- TiF (R-3m), at 1.5 GPa: PBEsol+DMFT electronic specific heat coefficient Cel/T 1.654 mJ/(mol K²)
- SrCo2Sb2 (I4/mmm, No. 139), (101) surface plane, 4.0 Å film: PBEsol+DMFT electronic specific heat coefficient Cel/T 60.30 mJ/(mol K²)
- NbNiAs (Pnma), (100) surface, 9.4 Å film: PBEsol+DMFT electronic specific heat coefficient Cel/T 5.988 mJ/(mol K²)
- Co3Ag (Pmmn, No. 59): PBEsol+DMFT electronic specific heat coefficient Cel/T 199.40 mJ/(mol K²)
- Mn2IrN (P-6m2, No. 187): PBEsol+DMFT electronic specific heat coefficient Cel/T 17.316 mJ/(mol K²)
- Ni2Co3 (R-3m, No. 166): PBEsol+DMFT electronic specific heat coefficient Cel/T 86.95 mJ/(mol K²)
- Mo2Si (P-3m1): PBEsol+DMFT electronic specific heat coefficient Cel/T 4.842 mJ/(mol K²)
- LuScTi4Co6 (I4/mmm), at 2.5 GPa: PBEsol+DMFT electronic specific heat coefficient Cel/T 50.80 mJ/(mol K²)